DFT-r2SCAN run on Hf6Sn2Ge (P-62m) finished: bulk modulus = 129 GPa
DFT-r2SCAN run on B4C (Cm) finished: hole polaron coupling constant (Froehlich alpha) = 0.201, binding energy E_pol of a hole polaron = 18 meV, polaron mass for holes = 0.59 m0, effective longitudinal optical phonon frequency = 88 meV